{"compound": "BeAl2O4", "space_group": "Pnma", "method": "r2SCAN+rVV10", "unit cell volume (Z = 4) [Å³]": 226.5}